Simulation summary

r2SCAN meta-GGA predicts that TaPtSi (space group No. 62) has a longest distance from Pt to its first shell of neighbours of 2.493 Å.